| compound | symmetry | case | theory | remark | result |
|---|---|---|---|---|---|
| barium manganese nitride Ba3MnN3 | P63/m, No. 176 | (10-10) face, top layer Ba, then N | r2SCAN | - | mean in-plane tensile surface stress 0.5 N/m |
| lithium magnesium mercury antimonide LiMgHgSb | F-43m, No. 216 | using the LiMgHgBi cell parameters | SCAN+rVV10 | - | computed smallest valence-to-conduction band gap at the same k-point 0.357 eV |
| C10H10F6N2O4 | P21/c, No. 14 | - | HSE06 | - | computed bandgap energy 5.7 eV |
| strontium calcium indium nitride Sr2CaInN | P4/mmm, No. 123 | - | r2SCAN+rVV10 | - | imaginary part of the dielectric constant due to interband transitions at 3 eV 8.6; imaginary part of the dielectric constant due to interband transitions at 5 eV 5.0 |
| thallium copper tin bromide Tl3Cu2SnBr9 | P-3m1, No. 164 | - | r2SCAN+rVV10 | - | magnetization M 0.0 μB per atom |
| Sn2TeSe6 | C2/m, No. 12 | - | HSE06 + spin-orbit coupling | - | Seebeck coeff. (intrinsic, 3rd most conductive direction, 300 K) -177 uV/K; Seebeck coeff. (intrinsic, 3rd most conductive direction, 600 K) -108 uV/K; Seebeck coeff. (intrinsic, 3rd most conductive direction, 900 K) -84 uV/K |
| NbP (001) on top of YN (100) | - | - | r2SCAN+rVV10 | - | minimum distance across the interface d_min 2.12 Å |
| Mg2GeO4 | Pnma, No. 62 | - | r2SCAN | - | centre of the most intense infrared absorption band 355 cm-1; maximum IR mode intensity 509 km/mol; sum of IR intensities 3773 km/mol; highest polar longitudinal optical phonon frequency 869 cm-1 |
| intermetallic TaNi2Pt6 | C2/m, No. 12 | - | r2SCAN | - | 44 component of the elastic stiffness tensor in Voigt notation 121 GPa; 55 component of the elastic stiffness tensor in Voigt notation 81.4 GPa; 66 component of the elastic stiffness tensor in Voigt notation 124 GPa; 15 component of the elastic stiffness tensor in Voigt notation 19.1 GPa; 25 component of the elastic stiffness tensor in Voigt notation -7.3 GPa; 35 component of the elastic stiffness tensor in Voigt notation -28.7 GPa |
| ZnP2O6 | Cc | - | r2SCAN | - | highest polar longitudinal optical phonon frequency 1343 cm-1 |
| VMnGa5 | Cmmm | - | r2SCAN | - | NN Mn–Ga separation 2.62 Å; NN V–Ga separation 2.62 Å |
| intermetallic SrCu3Zn2 | P6/mmm, No. 191 | using the SrRh3Zn2 cell parameters | HSE06 | - | computed bandgap energy 0.0 eV |
| intermetallic BaCaIrGa | R3m, No. 160 | - | r2SCAN+rVV10 | - | volume-normalized absorption cross section of a small nanosphere in water (400–700 nm) 27 μm²/μm³; volume-normalized absorption cross section of a small nanosphere in water (700–1350 nm) 11 μm²/μm³ |
| Rh2ZnGa | P4/mmm | - | r2SCAN | - | colour parameter L* 76; a* value -1; b* coordinate in CIELAB colour space 0.00; C* (CIELAB color) 1 |
| defect chalcopyrite ZnGa2Se4 | - | neutral Zn vacancy, Zn-rich chemical potentials | r2SCAN | - | formation energy E_f 3.6 eV |
| scandium vanadium oxide ScVO4 | Cmcm, No. 63 | Co at the Sc position | r2SCAN with HSE06 band edges | further charges may be stable | E_ZPL (electron capture, initial charge +1) 3.23 eV; d_FC (electron capture, initial charge state +1) 0.54 eV; avg. phonon energy (e⁻ capture at q = +1) 97 meV; lower-bound estimate of the Huang–Rhys parameter S for electron trapping in charge state +1 5.6; classical barrier for electron capture by multiphonon emission at a center of charge +1 3.33 eV; free-to-bound emission peak (radiative electron capture, initial q = +1) 2.69 eV |
| TbSF | P4/nmm, No. 129 | self-trapped hole polaron | r2SCAN | - | polaron self-trapping energy 0.01 eV; level position above the VBM 0.85 eV; lattice distortion energy 0.84 eV |
| ruthenium cobalt gallium germanide RuCoGaGe | F-43m, No. 216 | - | AM05 | - | heat of formation -0.3 eV atom⁻¹ |
| C9H14Br2O2 | P-1, No. 2 | - | r2SCAN+rVV10 | - | G 6.9 GPa; E 17.2 GPa; Poisson's ratio ν 0.25; density 2.01 g/cm³; bulk modulus B 11.3 GPa; universal anisotropy index A^U 0.44 |
| barium zirconium sulfide Ba6ZrS8 | Fm-3m, No. 225 | - | r2SCAN+rVV10 | - | average phonon frequency of the Ba atoms 89 cm-1; average phonon frequency of the Zr atoms 148 cm-1; average phonon frequency of the S atoms 198 cm-1 |
| TiFeRh6 | P4/mmm | - | r2SCAN | - | ħω_p 4.30 eV; square root of the mean-square Fermi velocity 3.57 ×10⁵ m/s; bulk resistivity × electron mean free path 10.5 ×10⁻¹⁶ Ω m²; lowest plasma frequency ω_p 4.17 eV; largest principal plasma frequency 4.55 eV; ρλ along the most favorable axis 9.60 ×10⁻¹⁶ Ω m² |
| strontium nickel palladium silicide SrNiPdSi | R3m, No. 160 | - | WC | - | DOS within ~0.2 eV of E_F 0.559 states/eV per atom; average Fermi velocity 5.728 10⁵ m/s |
| CdBrCl | R3m | - | r2SCAN+rVV10 | - | NN Cd–Cl separation 2.66 Å; NN Cd–Br separation 2.76 Å |
| intermetallic ScTi2Pb | Cmcm, No. 63 | - | r2SCAN | - | G 52 GPa; E 130 GPa |
| D022 NbPd3 | I4/mmm, No. 139 | -1.5% equibiaxial strain in (110) | PET-OMat-S (machine-learned potential) | - | minimum optical phonon frequency ω_min at the Γ point (imaginary modes negative) 150.8 cm-1 |
| C19H15BBrNO2 | P-1 | - | r2SCAN+rVV10 | - | energy above the ground-state hull 212 meV per atom; energy of cohesion 5.30 eV atom⁻¹; density 1.59 g/cm³ |
| barium aluminum germanide BaAlGe | P-6m2, No. 187 | - | r2SCAN | - | hyperbolic window width 0.15 eV; ⟨ε_2^inter⟩ (800–2500 nm) 7.3 |
| RbGd2CuS4 | Cmcm | - | HSE06 | - | clamped-ion dielectric permittivity ε(∞) 5.42; real part of the refractive index 2.33; refractive index anisotropy (Δn) 0.178; reflectance in the transparent region below the gap 0.159; clamped-ion polarisability 27.3 Å³ per formula unit |
| CdInICl2 | P21/m, No. 11 | - | r2SCAN+rVV10 | - | hole effective mass at 15 degrees from the direction perpendicular to the ab plane 0.95 mₑ; m*_h,b 1.1 mₑ; m_h* (15° from a) 2.9 mₑ |
| ordered YCuGe0.5Sn0.5 | P3m1, No. 156 | - | PBEsol | - | DOS within ~0.2 eV of E_F 0.171 states/eV per atom; Hill shear modulus 59.85 GPa; aggregate Young's modulus Y (VRH) 147.9 GPa; single-crystal elastic constant C11 181.0 GPa; single-crystal elastic constant C12 69.33 GPa; single-crystal elastic constant C13 56.68 GPa |
| KBPO4F | Cc, No. 9 | - | r2SCAN | signs depend on the cell's orientation | piezoelectric constant e31 -0.10 C m⁻²; piezoelectric constant e32 -0.02 C m⁻²; piezoelectric constant e33 -0.16 C m⁻²; piezoelectric constant e35 -0.04 C m⁻² |
| (01-12) intermetallic La2Rh3Ir surface | R-3m, No. 166 | top layer La, then 2 Rh and, on the other side, top layer RhIr, then La | r2SCAN | - | surface energy γ̄ (mean of top and bottom surfaces) 1.74 J m-2; half the trace of the mean surface stress tensor (tensile positive) 1.8 N/m |